Computed values

## PuPtAs [P63/mmc]
r2SCAN meta-GGA results
cell volume V: 126.7 Å³
number of formula units Z: 2